Simulation summary

LiCa2Si2 in C2/m (compare: mixture) was studied in PBEsol against the same mixture relaxed again, where its energy above the competing phase assemblage at the GGA-PBEsol level equals 35 meV/atom.